DFT results

r²SCAN predicts that CaCu2GaAl (P4/nmm, tetragonal) has a real part of the dielectric function at 633 nm of -17 and an ε_2 at 633 nm of 13.
r²SCAN gives Mg8IrSn2 (Immm) a real part of the dielectric function at 633 nm of 3.4 and an ε_2 at 633 nm of 36.
r²SCAN predicts that copper diselenide (C2/m, monoclinic) has a real part of the dielectric function at 633 nm of 3.6 and an ε_2 at 633 nm of 8.4.
r²SCAN gives TaNb2VN (P4/mmm, tetragonal) a real part of the dielectric function at 633 nm of 0.33 and an ε_2 at 633 nm of 28.
r²SCAN gives La4Pd3Ga (Pmm2, orthorhombic) a real part of the dielectric function at 633 nm of -2.5 and an ε_2 at 633 nm of 15.
r²SCAN predicts that FeNiRh2 (I-4m2, tetragonal) has a real part of the dielectric function at 633 nm of -16 and an ε_2 at 633 nm of 41.
r²SCAN predicts that BaCaPd2Al4 (Amm2, orthorhombic) has a real part of the dielectric function at 633 nm of -3.6 and an ε_2 at 633 nm of 9.8.
r²SCAN gives Ni2PdAl3 (P4/mmm) a real part of the dielectric function at 633 nm of -1.4 and an ε_2 at 633 nm of 4.8.
r²SCAN gives WRuIr2 (Ama2, orthorhombic) a real part of the dielectric function at 633 nm of 18 and an ε_2 at 633 nm of 34.
r²SCAN gives ScMo4 (I4/m, tetragonal) a real part of the dielectric function at 633 nm of -1.9 and an ε_2 at 633 nm of 31.
r²SCAN gives Ba4Ag (Pm-3m, cubic) a real part of the dielectric function at 633 nm of -6.7 and an ε_2 at 633 nm of 5.3.
r²SCAN+rVV10 gives SnBiSb2 (P4/mmm) a real part of the dielectric function at 633 nm of -39 and an ε_2 at 633 nm of 15.
r²SCAN predicts that Th2AlSi2 (Immm, orthorhombic) has a real part of the dielectric function at 633 nm of -0.20 and an ε_2 at 633 nm of 27.
r²SCAN gives MnIrZn2 (Fm-3m) a real part of the dielectric function at 633 nm of 0.16 and an ε_2 at 633 nm of 21.
r²SCAN gives Sc4NiCu2Ga (R-3m, rhombohedral) a real part of the dielectric function at 633 nm of 1.4 and an ε_2 at 633 nm of 11.
r²SCAN predicts that NiIr2Zn8 (Immm, orthorhombic) has a real part of the dielectric function at 633 nm of -3.9 and an ε_2 at 633 nm of 20.
r²SCAN predicts that Hf4AlGe (P4/mcc, tetragonal) has a real part of the dielectric function at 633 nm of 4.5 and an ε_2 at 633 nm of 14.
r²SCAN gives LaRuRh2Ga4 (R-3m) a real part of the dielectric function at 633 nm of 0.36 and an ε_2 at 633 nm of 14.
r²SCAN gives CaPdSi2 (Cmcm) a real part of the dielectric function at 633 nm of -1.6 and an ε_2 at 633 nm of 8.7.
r²SCAN+rVV10 predicts that La4BiSbS2 (P2/m, monoclinic) has a real part of the dielectric function at 633 nm of 6.3 and an ε_2 at 633 nm of 5.4.
r²SCAN gives CaGaSn (P63/mmc, hexagonal) a real part of the dielectric function at 633 nm of 14 and an ε_2 at 633 nm of 30.
r²SCAN predicts that Mg5Zn3 (Cmmm) has a real part of the dielectric function at 633 nm of -33 and an ε_2 at 633 nm of 19.
r²SCAN+rVV10 predicts that TaTe4 (P4/mcc) has a real part of the dielectric function at 633 nm of 12 and an ε_2 at 633 nm of 16.
r²SCAN gives Ba2Ag3AuGa4 (P-4m2, tetragonal) a real part of the dielectric function at 633 nm of -13 and an ε_2 at 633 nm of 14.
r²SCAN gives LaNiCuZn (R3m, rhombohedral) a real part of the dielectric function at 633 nm of -6.4 and an ε_2 at 633 nm of 17.
r²SCAN predicts that hexagonal close-packed aluminum has a real part of the dielectric function at 633 nm of -63 and an ε_2 at 633 nm of 19.
r²SCAN predicts that YAlGe (P-6m2, hexagonal) has a real part of the dielectric function at 633 nm of -2.2 and an ε_2 at 633 nm of 31.
r²SCAN gives DyAsSe (Pnma, orthorhombic) a real part of the dielectric function at 633 nm of 4.4 and an ε_2 at 633 nm of 17.
r²SCAN predicts that Nb2V3Ge (P63/mmc, hexagonal) has a real part of the dielectric function at 633 nm of -3.7 and an ε_2 at 633 nm of 28.
r²SCAN gives YbNi2Zn3 (P6/mmm, hexagonal) a real part of the dielectric function at 633 nm of -5.4 and an ε_2 at 633 nm of 13.
r²SCAN predicts that YAg2GeSe4 (Cm) has a real part of the dielectric function at 633 nm of 7.9 and an ε_2 at 633 nm of 2.4.
r²SCAN predicts that Ca7Rh2Au2 (Imm2, orthorhombic) has a real part of the dielectric function at 633 nm of -5.4 and an ε_2 at 633 nm of 14.